Formula & Space group & Theory & Remark & Net moment [μB per formula unit] \\
\hline
Ca3VS4 & Pm-3m & PBEsol & - & 0.00 \\
gadolinium aluminum oxide (GdAlO3) & R-3c & r2SCAN & - & 0.00 \\
BeAl2VO6 & Pna21 & r²SCAN+U & the magnetic order is undecided & 0.00 \\
barium cadmium oxide (Ba2Cd3O5) & Immm & r2SCAN & - & 0.00 \\
La2Ta2(TeO4)(PO4)4(SO4) & P1 & HSE06 & - & 0.00 \\
intermetallic Fe5Co3 & Im-3m & r2SCAN & - & 19.03 \\
bismuth iron oxide (Bi25FeO40) & P23 & r²SCAN+U & - & 5.00 \\
intermetallic ZrCo4Cu & F-43m & HSE06 & - & 6.42 \\
intermetallic Ac3Pt8Au & R3m & r2SCAN & - & 0.00 \\
Zr4Ta2N3 & P4mm & PBEsol & - & 0.00 \\
ScFe4Au & F-43m & PBEsol & another spin order may be lower & 8.39 \\
Rb12Na5MoBi5Cl & Amm2 & r²SCAN+rVV10 & the magnetic order is undecided & 5.00 \\